According to r²SCAN, intermetallic NbTaAl in P6₃/mmc, no. 194 has a unit cell volume of 102.4 Å³ and a number of formula units Z of 2.
According to r2SCAN+rVV10, AgNbCl₆ (silver niobium chloride) in C2/m, no. 12 has a unit cell volume (Z = 2) of 400.3 Å³ and a volume per atom of 25.02 Å³.
According to GGA-PBEsol, YZrLi2 in Fm-3m has a unit-cell volume of 341.7 Å³ and a number of atoms in the cell of 16.
At the r²SCAN level, NaRu2As2 in I4/mmm shows a unit cell volume of 179.2 Å³ and a number of atoms in the cell of 10.
At the GGA-PBEsol level, SnSrZr₂O₆ (tin strontium zirconium oxide) in Amm2, no. 38 shows a volume of the unit cell of 286.2 Å³, a number of formula units Z of 2 and a volume per atom of 14.31 Å³.
According to PBE+D3(BJ), MgCu2 in P6/mmm has a cell volume (3 atoms) of 41.10 Å³.
According to r2SCAN+rVV10, TaNb₂Te₅ (tantalum niobium telluride) in C2/m, no. 12 has a conventional cell volume of 850.2 Å³ and a number of atoms in the cell of 32.
At the r²SCAN level, Cs₃IO₅ in Cmcm, no. 63 shows a cell volume (Z = 4) of 797.0 Å³ and a volume per atom of 22.14 Å³.
At the r²SCAN level, CoNi₄₇Ge₁₆ (cobalt nickel germanide) in I4/mmm, no. 139 shows a volume of the unit cell (128 atoms) of 1412 Å³ and a volume per atom of 11.03 Å³.
At the r2SCAN+U level, SnV₃O₈ (tin vanadium oxide) in P1, no. 1 shows a unit cell volume (12 atoms) of 124.2 Å³.
According to PET-OMat-S (machine-learned potential), ZnAg3 in Cmmm has a volume of the unit cell of 137.0 Å³ and a number of formula units Z of 2.
According to r²SCAN, Ba₂FeP₂ (barium iron phosphide) in Ibam, no. 72 has a unit cell volume of 559.2 Å³, a number of formula units Z of 4 and a volume per atom of 27.96 Å³.
According to r2SCAN+rVV10, Na₂CaCeSe₄ (sodium calcium cerium selenide) in P2/m, no. 10 has a unit cell volume of 207.5 Å³ and a number of atoms in the cell of 8.
According to r²SCAN, PuCu₂Si₂ (plutonium copper silicide) in I4/mmm, no. 139 (remark: not the ground state) has a unit cell volume of 158.6 Å³ and a number of formula units Z of 2.
According to r²SCAN, CsNiH (cesium nickel hydride) in Cmcm, no. 63 has a cell volume V (12 atoms) of 278.8 Å³.
According to r²SCAN, SrInSn in P63/mmc has a cell volume V of 379.5 Å³, a number of atoms in the cell of 12 and a volume per atom of 31.62 Å³.
According to PBEsol+D3(BJ), RbNaMg₂P₂ (rubidium sodium magnesium phosphide) in P4mm, no. 99 has a volume of the unit cell of 138.9 Å³ and a number of atoms in the cell of 6.
At the PET-OMAD-S (machine-learned potential) level, MgZrN2 in I41/amd shows a cell volume (16 atoms) of 180.1 Å³.
According to r²SCAN, Ag₂AuBr₆ (silver gold bromide) in P-1, no. 2 has a unit cell volume of 572.9 Å³ and a number of formula units Z of 2.
At the r²SCAN level, intermetallic Mn₄Pd₅Zn in P4/mmm, no. 123 shows a unit cell volume (10 atoms) of 145.5 Å³.
At the r2SCAN+rVV10 level, RhAgHgGe in F-43m shows a volume of the unit cell of 266.7 Å³ and a number of atoms in the cell of 16.
At the HSE06 level, InGa₂Al₃As₆ (indium gallium aluminum arsenide) in P3m1, no. 156 (remark: doubtful: the cell may not be fully relaxed) shows a unit cell volume (Z = 1) of 283.3 Å³.
At the r²SCAN level, magnesium tin nitride in I-42d, no. 122 shows a unit cell volume (Z = 4) of 223.2 Å³ and a volume per atom of 13.95 Å³.
At the MACE-MPA-0 (machine-learned potential) level, cubic perovskite BZO shows a cell volume (5 atoms) of 77.12 Å³ and a volume per atom of 15.42 Å³.
At the r2SCAN+rVV10 level, TeSeBr in P-1, no. 2 shows a cell volume V (6 atoms) of 187.4 Å³.
According to PET-OMat-S (machine-learned potential), Sn₄SSe₃ in Cmmm, no. 65 has a cell volume of 433.2 Å³ and a number of formula units Z of 2.
According to GGA-PBE, vanadium mononitride in P6₃mc, no. 186 has a unit cell volume (Z = 2) of 42.95 Å³.
According to AM05, ScAu2Sn in I4/mmm has a volume of the unit cell of 152.8 Å³ and a number of atoms in the cell of 8.
At the GGA-PBEsol level, NiCd2Al in Pm shows a conventional cell volume of 137.1 Å³, a number of formula units Z of 2 and a volume per atom of 17.14 Å³.
At the r2SCAN+rVV10 level, Hf₃SnO₈ (hafnium tin oxide) in I-42m, no. 121 shows a unit cell volume of 266.7 Å³, a number of formula units Z of 2 and a volume per atom of 11.11 Å³.
According to GGA-PBEsol, LiPbNO in R3m has a unit cell volume (hexagonal axes) of 174.2 Å³, a number of atoms in the cell of 12 and a volume per atom of 14.52 Å³.
At the PET-OMat-S (machine-learned potential) level, D03 triiron aluminide shows a cell volume V (16 atoms) of 187.9 Å³.